First-principles data

With r²SCAN with HSE06 band edges, we obtain for C on O's site in LiBO2 (I-42d) a number of unpaired electrons in the +4 charge state of 0.00, a number of unpaired electrons in the +2 charge state of 0.00, a number of unpaired electrons in the +1 charge state of 1, a number of unpaired electrons in the 0 charge state of 0.00, a number of unpaired electrons in the -1 charge state of 1 and a number of unpaired electrons in the -2 charge state of 0.00. Calculations on the V_O defect in Rb₂SbB₃O₈ (P2₁/c, monoclinic) (site 4e at 0.05 0.65 0.71) with r²SCAN with HSE06 band edges (remark: further charges may be stable) yield a number of unpaired electrons in the +2 charge state of 0.00, a number of unpaired electrons in the +1 charge state of 1 and a number of unpaired electrons in the 0 charge state of 0.00. Calculations on Ni on Ta's site in Sr2YTaO6 (P21/c) with r²SCAN with HSE06 band edges (remark: further charges may be stable) yield a number of unpaired electrons in the +2 charge state of 1, a number of unpaired electrons in the 0 charge state of 1, a number of unpaired electrons in the -1 charge state of 0.00, a number of unpaired electrons in the -2 charge state of 1 and a number of unpaired electrons in the -3 charge state of 2. Calculations on the C_N defect in YSi₃N₅ (P2₁2₁2₁, orthorhombic) (site 4a at 0.23 0.15 0.98) with r²SCAN with HSE06 band edges yield a number of unpaired electrons in the +1 charge state of 0.00, a number of unpaired electrons in the 0 charge state of 1 and a number of unpaired electrons in the -1 charge state of 0.00. With r²SCAN with HSE06 band edges, we obtain for the V_N defect in Hf₃O₃N₂ (Cm, monoclinic) (site 2a at 0.82 0 0.06) (remark: further charges may be stable) a number of unpaired electrons in the +3 charge state of 0.00, a number of unpaired electrons in the +2 charge state of 1, a number of unpaired electrons in the +1 charge state of 0.00 and a number of unpaired electrons in the 0 charge state of 1. With r²SCAN+rVV10 with HSE06 band edges, we obtain for the As_Al defect in CuAu-ordered In₀.₅Al₀.₅As a number of unpaired electrons in the +2 charge state of 0.00, a number of unpaired electrons in the +1 charge state of 1 and a number of unpaired electrons in the 0 charge state of 0.00. Calculations on interstitial Li in GeO (Pca21) with r²SCAN+rVV10 with HSE06 band edges (remark: further charges may be stable) yield a number of unpaired electrons in the +1 charge state of 0.00 and a number of unpaired electrons in the 0 charge state of 1. With r²SCAN with HSE06 band edges, we obtain for Al-site vanadium in cubic AlN (F4̄3m, cubic) a number of unpaired electrons in the +2 charge state of 0.00, a number of unpaired electrons in the +1 charge state of 1 and a number of unpaired electrons in the 0 charge state of 2. With r²SCAN with HSE06 band edges, we obtain for Cl on O's site in Th2O(PO4)2 (Cmce) (site 4a at 0 0 0) a number of unpaired electrons in the +1 charge state of 0.00, a number of unpaired electrons in the 0 charge state of 1 and a number of unpaired electrons in the -1 charge state of 0.00. With r²SCAN with HSE06 band edges, we obtain for the La_Ca defect in Al₂Ca₃O₆ (I4/mmm, tetragonal) (site 4e at 0 0 0.18) a number of unpaired electrons in the +1 charge state of 0.00, a number of unpaired electrons in the 0 charge state of 1 and a number of unpaired electrons in the -1 charge state of 0.00. With r²SCAN with HSE06 band edges, we obtain for the V_O defect in NiBaO₂ (Cmcm, orthorhombic) a number of unpaired electrons in the +1 charge state of 1 and a number of unpaired electrons in the -1 charge state of 1. Calculations on the V_O defect in ScGeSbO₆ (P4₂nm, tetragonal) (site 4c at 0.21 0.21 0.83) with r²SCAN with HSE06 band edges (remark: further charges may be stable) yield a number of unpaired electrons in the +2 charge state of 0.00, a number of unpaired electrons in the +1 charge state of 1 and a number of unpaired electrons in the 0 charge state of 0.00. With r²SCAN with HSE06 band edges, we obtain for the V_O defect in Zr₂La₂O₇ (C2/m, monoclinic) (site 2c at 0 0 0.5) a number of unpaired electrons in the +2 charge state of 0.00, a number of unpaired electrons in the +1 charge state of 1, a number of unpaired electrons in the 0 charge state of 0.00, a number of unpaired electrons in the -1 charge state of 1 and a number of unpaired electrons in the -2 charge state of 2. With r²SCAN with HSE06 band edges, we obtain for K on Ba's site in BaSnF6 (R-3) (remark: further charges may be stable) a number of unpaired electrons in the 0 charge state of 1 and a number of unpaired electrons in the -1 charge state of 0.00. Calculations on the N_As defect in Na₃As (P6₃/mmc, hexagonal) with r²SCAN with HSE06 band edges (remark: further charges may be stable) yield a number of unpaired electrons in the +1 charge state of 1 and a number of unpaired electrons in the 0 charge state of 0.00. Calculations on K on Ba's site in BaY2Si2O7F2 (P-1) with r²SCAN with HSE06 band edges (remark: further charges may be stable) yield a number of unpaired electrons in the 0 charge state of 1 and a number of unpaired electrons in the -1 charge state of 0.00. With r²SCAN with HSE06 band edges, we obtain for the Oᵢ defect in mullite-type Al₄Bi₂O₉ (remark: further charges may be stable) a number of unpaired electrons in the 0 charge state of 0.00, a number of unpaired electrons in the -1 charge state of 1 and a number of unpaired electrons in the -2 charge state of 0.00. With r²SCAN with HSE06 band edges, we obtain for La vacancy in La4Al2O9 (P21/c) (site 4e at 0.17 0.63 0.57) (remark: further charges may be stable) a number of unpaired electrons in the +2 charge state of 1, a number of unpaired electrons in the +1 charge state of 0.00, a number of unpaired electrons in the 0 charge state of 1 and a number of unpaired electrons in the -3 charge state of 0.00. With r²SCAN with HSE06 band edges, we obtain for Li on Sr's site in Ba2SrO3 (Immm) a number of unpaired electrons in the +1 charge state of 0.00, a number of unpaired electrons in the 0 charge state of 1 and a number of unpaired electrons in the -1 charge state of 0.00. Calculations on the V_O defect in W₂CuBiO₈ (P1̄, triclinic) (site 2i at 0.5 0.73 0.92) with r²SCAN with HSE06 band edges yield a number of unpaired electrons in the +2 charge state of 0.00, a number of unpaired electrons in the +1 charge state of 1, a number of unpaired electrons in the 0 charge state of 0.00, a number of unpaired electrons in the -1 charge state of 1 and a number of unpaired electrons in the -2 charge state of 0.00. Calculations on the Moᵢ defect in sinoite (Si₂ON₂) with r²SCAN with HSE06 band edges (remark: further charges may be stable) yield a number of unpaired electrons in the +3 charge state of 1, a number of unpaired electrons in the +2 charge state of 2, a number of unpaired electrons in the 0 charge state of 2, a number of unpaired electrons in the -1 charge state of 1 and a number of unpaired electrons in the -3 charge state of 1. With r²SCAN with HSE06 band edges, we obtain for the Cdᵢ defect in Be₂CdSe₃ (Fdd2, orthorhombic) a number of unpaired electrons in the +2 charge state of 0.00, a number of unpaired electrons in the +1 charge state of 1, a number of unpaired electrons in the 0 charge state of 0.00, a number of unpaired electrons in the -1 charge state of 1 and a number of unpaired electrons in the -2 charge state of 0.00. With r²SCAN with HSE06 band edges, we obtain for N vacancy in BaSiN2 (Cmce) (site 8f at 0 0.1 0.42) a number of unpaired electrons in the +3 charge state of 0.00, a number of unpaired electrons in the +2 charge state of 1, a number of unpaired electrons in the +1 charge state of 0.00, a number of unpaired electrons in the 0 charge state of 1 and a number of unpaired electrons in the -1 charge state of 0.00. Calculations on the Zr_Sc defect in Sc₂SeS₂ (Immm, orthorhombic) with r²SCAN with HSE06 band edges yield a number of unpaired electrons in the +1 charge state of 0.00 and a number of unpaired electrons in the 0 charge state of 1.